formula  space group  method  result
VRh  P4/mmm  GGA-PBEsol  unit-cell volume (Z = 1) 26.38 Å³
tetragonal Ba4ORbSb3  I4/mcm  GGA-PBE  unit cell volume (Z = 4) 1368 Å³
rock-salt LuS  Fm-3m  optB88-vdW  volume of the unit cell 154.0 Å³; number of formula units Z 4
tetragonal HfO8WZr2  P-4m2  r2SCAN+D3(BJ)  unit-cell volume 129.0 Å³; number of atoms in the cell 12
tetragonal Ag2LaO4  I4_1/a  r²SCAN  unit cell volume 385.4 Å³; number of formula units Z 4
cubic CrKSeTe  F-43m  r2SCAN+rVV10  volume of the conventional unit cell (Z = 16) 1636 Å³
monoclinic BiF5Ge  C2/c  GGA-PBEsol  conventional cell volume 543.0 Å³; number of formula units Z 4; volume per atom 19.39 Å³
trigonal AlGa2InS4  P3m1  r²SCAN  cell volume V 189.3 Å³; number of atoms in the cell 8; volume per atom 23.66 Å³
cubic Al2LiY  F-43m  r²SCAN  unit cell volume 299.7 Å³; number of atoms in the cell 16; volume per atom 18.73 Å³
monoclinic As5SeY6  C2/m  r²SCAN  unit cell volume (Z = 2) 589.4 Å³
Sc3RhAl3Si2  P-62m  r²SCAN  conventional cell volume 152.6 Å³; number of atoms in the cell 9
hexagonal ClNa  P6_3/mmc  PET-MAD-S 1.6 (machine-learned potential)  unit cell volume 90.08 Å³; number of formula units Z 2
WZ AsIn  -  r²SCAN  unit cell volume 114.0 Å³; number of formula units Z 2
cubic AlCl6Cs2K  Fm-3m  GGA-PBEsol  unit cell volume 1175 Å³; number of atoms in the cell 40
tetragonal AsIn2P  P-4m2  GFN1-xTB (tight binding)  unit cell volume (4 atoms) 109.0 Å³
YSc3C2  R-3m  HSE12s  cell volume (hexagonal axes, 36 atoms) 683.6 Å³